Simulation summary

DFT (PBEsol) run on hexagonal Fe₃As (No. 194), magnetic moments in a 120° arrangement (remark: doubtful) finished: energy difference E − E(ferromagnetic start) = 136.5 meV per Fe atom